C7H7KO6S (space group P-1)
functional: r2SCAN+rVV10
elastic stiffness C11: 23.6 GPa
elastic stiffness C12: 17.4 GPa
elastic stiffness C13: 7.4 GPa
elastic stiffness C22: 39.9 GPa
elastic stiffness C23: 12.8 GPa
elastic stiffness C33: 46.6 GPa

CoS₂₆ (space group P1, triclinic)
functional: PBEsol+DMFT
long-time d-shell moment in the paramagnet (maximum over sites): 1.165 μB
largest instantaneous d-shell magnetic moment: 1.541 μB

Mo₂CaO₇ (space group P2₁, monoclinic)
functional: HSE06 hybrid DFT
calculated E_g: 5.29 eV

Al₂NiHf₃C (space group Fd-3m, cubic)
functional: r2SCAN meta-GGA
incompressibility: 166 GPa

GaAu₂Ba (space group Pnma, orthorhombic)
functional: r2SCAN meta-GGA
principal component of the electric field gradient at the barium site: 7.61 ×10²¹ V/m²
η_Q(Ba): 0.91
modulus of the barium nuclear quadrupole coupling e²Qq/h: 43.5 MHz
frequency of the uppermost Ba NQR line: 24.5 MHz
principal component of the electric field gradient at the gallium site: 6.07 ×10²¹ V/m²
η_Q(Ga): 0.22

GdNaTe₂ (space group R-3m, rhombohedral)
functional: r2SCAN+rVV10
calculated minimum direct band gap: 1.66 eV
calculated E_g^SOC: 1.25 eV

(100) UCs₂O₄ surface (space group I4/mmm, tetragonal), film 6.6 angstroms in thickness
functional: r2SCAN+D3(BJ)-ATM
CBM depth below vacuum: 2.50 eV

hexagonal GaN (10-10)/cubic ZrO₂ (111) interface
functional: r2SCAN+rVV10
work of separation (WoS): 1.59 J/m²
d_min (film–substrate): 1.93 angstrom
interface dipole barrier: 0.27 eV